crystal, symmetry, functional, principal EFG component Vzz at the Na site [×10²¹ V/m²], asymmetry parameter of the electric field gradient at Na, size of the Na NMR quadrupolar coupling CQ [MHz], frequency of the uppermost Na NQR line [MHz], principal EFG component Vzz at the Tl site [×10²¹ V/m²], asymmetry parameter of the electric field gradient at Tl
NaTl2CeBr6, P21/c, r2SCAN+U, 0.152, 0.58, 0.383, 0.202, -4.22, 0.78